With MACE-MPA-0 (machine-learned potential), we obtain for TiV3O6 (R3) a cell volume V (hexagonal axes) of 323.1 Å³ and a number of atoms in the cell of 30.
Calculations on MgRh₂In₂ (P4/mbm, no. 127) with r2SCAN yield a cell volume V of 178.6 Å³ and a number of formula units Z of 2.
Calculations on TaSi (Pnma, no. 62) with PBEsol yield a cell volume V (8 atoms) of 120.3 Å³.
Calculations on MgSc₂O₄ (Cmcm, no. 63) with rigid-ion Morse (force field) yield a cell volume V (28 atoms) of 308.9 Å³.
Calculations on NaGeP (R3m, no. 160) with r2SCAN yield a cell volume V (hexagonal axes) of 196.3 Å³ and a number of atoms in the cell of 9.
With PET-OMat-S (machine-learned potential), we obtain for Li₂AgSn (F4̄3m, no. 216) a cell volume V (16 atoms) of 286.3 Å³.
Calculations on ZnNiO₂ (R3̄m, no. 166) with r2SCAN+U yield a cell volume V (hexagonal axes, 12 atoms) of 113.4 Å³.
Calculations on CrNbO5 (P21) with r2SCAN+U+rVV10 yield a cell volume V of 162.0 Å³, a number of formula units Z of 2 and a volume per atom of 11.57 Å³.
With r2SCAN+U, we obtain for Mn2IrO6 (P-421m) a cell volume V (Z = 8) of 699.8 Å³.
With PBE, we obtain for hcp Sc (P63/mmc) a cell volume V (2 atoms) of 49.29 Å³ and a volume per atom of 24.64 Å³.
With r2SCAN, we obtain for Li₂TlGe (Fm3̄m, no. 225) a cell volume V of 285.6 Å³ and a number of formula units Z of 4.
With r2SCAN, we obtain for Be₃₅RhO₃₆ (P3m1, no. 156) a cell volume V (72 atoms) of 507.6 Å³ and a volume per atom of 7.050 Å³.
With r2SCAN, we obtain for GaIr2O6 (Cmmm) a cell volume V of 376.6 Å³, a number of formula units Z of 4 and a volume per atom of 10.46 Å³.
With HSE06, we obtain for Hf2TiAg (P4/mmm) a cell volume V of 79.31 Å³ and a number of atoms in the cell of 4.
With LDA, we obtain for SrPt2As2 (I4/mmm) a cell volume V of 197.5 Å³, a number of formula units Z of 2 and a volume per atom of 19.75 Å³.
Calculations on Mn₆GaAlC₂ (P4/mmm, no. 123) with r2SCAN yield a cell volume V of 124.7 Å³, a number of formula units Z of 1 and a volume per atom of 12.47 Å³.